Computed values

La2Rh4Sb3 (Cmce, no. 64) by r²SCAN => unit cell volume 742.7 Å³, number of formula units Z 4
PtHf2O6 (Pnnm, no. 58) by r²SCAN => unit cell volume (Z = 2) 256.5 Å³
fluorite-type strontium chloride by SCAN => volume of the unit cell (12 atoms) 334.6 Å³, volume per atom 27.88 Å³
Sr4N2HBr (R-3m, no. 166) by GGA-PBEsol => unit-cell volume (hexagonal axes, 24 atoms) 514.6 Å³
CaPbB4C4 (I422, no. 97) by SevenNet-0 (machine-learned potential) => volume of the conventional unit cell 231.9 Å³, number of atoms in the cell 20, volume per atom 11.60 Å³
silicon dioxide (C2, no. 5) by BKS (force field) => volume of the unit cell (24 atoms) 423.4 Å³
Cu8Ni4InSn3 (I4mm, no. 107) by PET-OMat-S (machine-learned potential) => volume of the unit cell 443.6 Å³, number of atoms in the cell 32, volume per atom 13.86 Å³
BaFeO6I (P312) by PET-OMat-S+D3(BJ) (machine-learned potential) (remark: not the ground state) => cell volume (Z = 1) 138.3 Å³
alpha-quartz GeO2 (P3121) by HSE06 => unit cell volume 126.6 Å³, number of formula units Z 3, volume per atom 14.07 Å³
Pd2InGaSn2 (P-4m2) by AM05 => volume of the unit cell (6 atoms) 124.5 Å³, volume per atom 20.76 Å³
Y2WN4 (Pnma, no. 62) by r²SCAN => cell volume V 431.5 Å³, number of atoms in the cell 28, volume per atom 15.41 Å³
Nb3Ta3PtAl (R3, no. 146) by GGA-PBEsol => cell volume V (hexagonal axes, Z = 3) 406.8 Å³
Cu2HgPbSe4 (Amm2, no. 38) by r²SCAN => conventional cell volume 410.5 Å³, number of atoms in the cell 16
ZrSi3S8 (P21/c, no. 14) by r2SCAN+rVV10 => volume of the conventional unit cell (Z = 4) 1108 Å³
BaCo2Si2 (P21/c, no. 14) by GGA-PBE => unit cell volume 367.0 Å³, number of formula units Z 4
rock-salt cesium chloride (Fm-3m, no. 225) by GGA-PBE => unit cell volume 352.0 Å³, number of formula units Z 4
delta-yttrium(III) sulfide by rev-vdW-DF2 => cell volume 705.6 Å³, number of formula units Z 6
AgAl2Se4 (P-42m, no. 111) by rMS-RPBEl => volume of the conventional unit cell 183.5 Å³, number of formula units Z 1
TiMo2TaSi4 (Pmm2) by vdW-DF2 => unit cell volume 130.5 Å³, number of atoms in the cell 8, volume per atom 16.31 Å³
LiBaBiI6 (P312, no. 149) by GGA-PBEsol => unit cell volume (Z = 1) 376.5 Å³, volume per atom 41.83 Å³
RhTi3Se6 (R-3, no. 148) by r²SCAN => conventional cell volume (hexagonal axes, Z = 3) 609.6 Å³, volume per atom 20.32 Å³
Bi2Al3P3S3 (Pmm2, no. 25) by PET-OMat-S (machine-learned potential) => unit cell volume 289.4 Å³, number of atoms in the cell 11
CaY2Ge4O12 (P4/nbm, no. 125) by r2SCAN+rVV10 => volume of the conventional unit cell 507.3 Å³, number of atoms in the cell 38, volume per atom 13.35 Å³
InGaSe2 (P3m1, no. 156) by PBE+D3 => unit cell volume 222.0 Å³, number of formula units Z 2